First-principles data

rhombohedral Fe4CoAl2 in R-3m, rhombohedral | EAM (force field) | unit cell volume (hexagonal axes, Z = 3): 262.2 Å³
tetragonal TaMo8Fe in P4/m, tetragonal | r2SCAN meta-GGA | unit cell volume: 155.2 Å³ | number of formula units Z: 1 | volume per atom: 15.52 Å³
tetragonal RuTiAl in I4mm, tetragonal | PET-OMat-S (machine-learned potential) | unit cell volume: 89.24 Å³ | number of formula units Z: 2
ZnHgO2 in R-3m | r2SCAN meta-GGA | unit cell volume (hexagonal axes, 12 atoms): 161.4 Å³
orthorhombic FeNiB2 in Amm2, orthorhombic | CHGNet 0.3.0 (machine-learned potential) | unit cell volume (8 atoms): 64.36 Å³ | volume per atom: 8.044 Å³
hexagonal YRh in P63/mmc, hexagonal | r2SCAN meta-GGA | unit cell volume: 88.27 Å³ | number of formula units Z: 2
rhombohedral Bi2SSe2 in R3m, rhombohedral | HSE06+D3 | unit cell volume (hexagonal axes, Z = 3): 423.7 Å³
tetragonal PtGe4S3Te2 in I4mm, tetragonal | DFT (PBEsol) | unit cell volume (20 atoms): 425.3 Å³
tetragonal Ba2Sr2SiGe in P-4m2, tetragonal | HSE06 hybrid DFT | unit cell volume: 243.0 Å³ | number of formula units Z: 1
MnPdOSe in Cm | DFT-LDA | unit cell volume: 109.5 Å³ | number of atoms in the cell: 8
monoclinic Nb5VMo2 in C2, monoclinic | DFT (PBEsol) | unit cell volume (Z = 2): 262.0 Å³
Ag2NiSn in Pmn21 | PET-OMat-S (machine-learned potential) | unit cell volume: 136.0 Å³ | number of formula units Z: 2 | volume per atom: 17.00 Å³
MgZn2Se3 in I-4m2 | DFT (PBEsol) | unit cell volume: 283.7 Å³ | number of atoms in the cell: 12 | volume per atom: 23.64 Å³
monoclinic Ca2MgSe3 in Cc, monoclinic | r2SCAN meta-GGA | unit cell volume (Z = 4): 767.6 Å³
hexagonal Pt6InGa5 in P-62m, hexagonal | r2SCAN meta-GGA | unit cell volume: 208.2 Å³ | number of atoms in the cell: 12 | volume per atom: 17.35 Å³
BiNbC2 in P63mc | PBE+D3(BJ) | unit cell volume: 147.9 Å³ | number of formula units Z: 2
rhombohedral CuCrAsBr in R3m, rhombohedral | PET-OMat-S (machine-learned potential) | unit cell volume (hexagonal axes): 248.0 Å³ | number of atoms in the cell: 12
rhombohedral Sr3Ga2O6 in R3, rhombohedral | r2SCAN meta-GGA | unit cell volume (hexagonal axes): 1615 Å³ | number of formula units Z: 9
rhombohedral BaMgCu2 in R3m, rhombohedral | r²SCAN+D3(BJ) | unit cell volume (hexagonal axes, Z = 3): 297.1 Å³ | volume per atom: 24.76 Å³
orthorhombic Y2FeIrGa4 in Amm2, orthorhombic | PET-OMat-S (machine-learned potential) (remark: not the ground state) | unit cell volume (16 atoms): 290.2 Å³
orthorhombic Na3AlAs2 in Ibam, orthorhombic | r2SCAN meta-GGA | unit cell volume (24 atoms): 577.9 Å³
orthorhombic HfZr2C in Cmmm, orthorhombic | DFT (PBEsol) | unit cell volume (8 atoms): 145.0 Å³
fergusonite YNbO4 | r2SCAN meta-GGA | unit cell volume: 295.4 Å³ | number of atoms in the cell: 24
rubidium-intercalated graphite (RbC8) | vdW-DF-cx | unit cell volume (72 atoms): 951.1 Å³